Calculated properties

* trigonal BaZrTeO6 in P-31c, at 600 kelvin: DFT-r2SCAN wavenumber below which vibrational modes carry 50% of the heat current 59 cm⁻¹, wavenumber below which vibrational modes carry 90% of the heat current 253 cm⁻¹
* monoclinic Ba3Cu2Sb4 in C2/m: r²SCAN+rVV10 real part of the dielectric constant at a wavelength of 633 nm 9.9, ε″(633 nm) 7.9
* tetragonal Nb4AgAu5 in P4/mmm: DFT-r2SCAN bulk resistivity times mean free path along the axis where the product is largest 33.1 ×10⁻¹⁶ Ω m²
* KLiPaS3 in P21/m: r²SCAN+rVV10 magnetic moment 0.00 μ_B/atom
* In(TeO3)F in P21/c: r²SCAN+rVV10 monolayer electron affinity 2.76 eV, monolayer thickness t (top to bottom atomic plane) 6.11 Å, interlayer d-spacing of the bulk 8.13 Å, shortest distance between atoms in adjacent layers 2.87 Å
* orthorhombic La2NiCu3 in Pmm2: HSEsol V/N 19.8 Å³ per atom
* monoclinic K2NbBr2Cl4 in C2/m: r²SCAN+rVV10 EFG tensor eigenvalue V_zz for Cl 6.31 ×10²¹ V/m², Cl-site field-gradient asymmetry parameter 0.31, absolute value of eQV_zz/h at the chlorine nucleus 12.5 MHz, highest nuclear quadrupole resonance frequency of chlorine 6.33 MHz
* tetragonal CaRuIrGe2 in I-4m2: DFT-r2SCAN avg. Bader vol. (Ca) 13.4 Å³, avg. Bader vol. (Ru) 19.4 Å³, avg. Bader vol. (Ir) 22.6 Å³, avg. Bader vol. (Ge) 17.3 Å³
* rhombohedral Sr4NiO6 in R-3c, at 300 kelvin: r²SCAN+U wavenumber below which modes carry 50% of the heat in a polycrystal with 100 nm grains 83 cm⁻¹, wavenumber below which modes carry 90% of the heat in a polycrystal with 100 nm grains 221 cm⁻¹
* monoclinic ZnInHfN3 in P21: DFT-r2SCAN density 7.86 g/cc, energy relative to the most stable decomposition products 56 meV/atom, cohesive energy E_c 4.86 eV per atom
* orthorhombic CaV2O4 in C2221: r²SCAN+U and HSE06 (remark: signs depend on the cell's orientation) piezoelectric matrix element d14 (strain-charge form) 0.1 pC/N, piezoelectric matrix element d25 (strain-charge form) -0.1 pC/N, piezoelectric matrix element d36 (strain-charge form) 0.9 pC/N
* CuPt-ordered InGaAs2 in R3m: HSE06 with spin–orbit coupling intrinsic Seebeck coefficient along the a axis at 300 K -422 uV/K, intrinsic Seebeck coefficient along the a axis at 600 K -241 uV/K, intrinsic Seebeck coefficient along the a axis at 900 K -166 uV/K, c-axis Seebeck coefficient α_c (undoped, T = 300 K) -615 uV/K, c-axis Seebeck coefficient α_c (undoped, T = 600 K) -302 uV/K, c-axis Seebeck coefficient α_c (undoped, T = 900 K) -189 uV/K
* orthorhombic FeCoB in Pmma: DFT-r2SCAN bulk resistivity times mean free path along the axis where the product is largest 20.4 ×10⁻¹⁶ Ω m², spin polarization P of the electric current 40 %
* LiLaP4O12 in C2/c: DFT-HSE06 calculated band gap 8.13 eV
* EuAmZrVO6 in Cm: r²SCAN+U DOS at the Fermi level (SOC included) 0.99 per eV per atom
* HfGe2O6 in C2/c, self-trapped hole: DFT-r2SCAN E_ST 0.87 eV, E_t − E_v 2.86 eV, structural distortion energy ΔE_dist 1.99 eV, hopping barrier 0.31 eV
* NiPS in Pmn21: DFT-r2SCAN ħω_p 3.43 eV, rms Fermi velocity ⟨v_F²⟩^(1/2) 3.69 ×10⁵ m/s, ρ·λ 17.1 ×10⁻¹⁶ Ω m², minimum plasma energy ħω_p 3.15 eV, maximum plasma frequency 3.58 eV, ρλ product along the best axis 15.5 ×10⁻¹⁶ Ω m²
* tetragonal ScRhPt2 in P4/mmm: optB88-vdW mean density of states in a window of roughly ±0.2 eV centred on E_F 0.899 states/eV per atom, ⟨v_F⟩ 4.033 10⁵ m/s, Hill-averaged shear modulus G_H 100.5 GPa, VRH Young's modulus 258.5 GPa, C11 297.8 GPa, C12 152.3 GPa
* cubic PtSnGe in F-43m: DFT-HSE06 calculated band gap 0.00 eV
* monoclinic Ag2CdGeTe2Se2 in C2, substitutional nitrogen on the selenium site (NSe), at the defect's most favorable μ limit: r²SCAN+rVV10 with HSE06 band edges formation energy with the Fermi level at midgap 2.95 eV
* cubic sodium hexafluorotantalate in Fm-3m, under biaxial strain of +3% in the (111) plane, other dimensions fixed: DFT-PBEsol calculated band gap 6.48 eV
* hexagonal Tc6PdPt in P-6m2: DFT-r2SCAN imaginary part of the interband dielectric function at 0.5 eV 51, imaginary part of the interband dielectric function at 0.75 eV 56, imaginary part of the interband dielectric function at 1 eV 59, imaginary part of the interband dielectric function at 1.25 eV 40, imaginary part of the interband dielectric function at 1.5 eV 44, imaginary part of the interband dielectric function at 2 eV 49
* hexagonal Ti3SbTe3 in P63/m: r²SCAN+rVV10 magnetic moment 0.14 μ_B/atom
* monoclinic Rb2BaHg2Se4 in C2/m: r²SCAN+rVV10 shifted to the HSE06 gap calculated absorption onset relative to the band gap 0.07 eV, threshold energy for direct absorption of 10 per micrometer 2.71 eV, absorption coefficient at 589 nm from direct transitions 5.4 per μm, limiting efficiency of a 0.5-micrometre-thick solar cell based on the direct absorption spectrum 26.8 %